DFT-r2SCAN gives TiMnAs (P-62m) a L* of 76, an a* (CIELAB colour) of 1, a yellowness (b*) of 4 and a chroma in the CIE L*a*b* colour space of 4.
DFT-r2SCAN gives cubic BiRhS (P2$_{1}$3) a hole Fröhlich coupling constant of 0.150, an E$_{bind}$ of the hole polaron of 3.3 meV, a polaron effective mass m$_{p}$* (holes) of 0.39 mₑ and a mean polar LO phonon energy of 22 meV.
DFT-r2SCAN gives CaPt4Bi (F-43m) a real permittivity ε′ at 633 nm of -8.3 and an imaginary part of the relative permittivity at 633 nm of 18.
r2SCAN + spin-orbit coupling predicts that hole-type charge carriers in tetragonal AgAlSiTe$_{4}$ (I-4) has a thermoelectric power at 300 K and a carrier density of 1e+18 cm⁻³ of 417 μV K⁻¹, a thermoelectric power at 300 K and a carrier density of 1e+19 cm⁻³ of 242 μV K⁻¹, a thermoelectric power at 300 K and a carrier density of 1e+20 cm⁻³ of 131 μV K⁻¹ and a thermoelectric power at 300 K and a carrier density of 1e+21 cm⁻³ of 67 μV K⁻¹.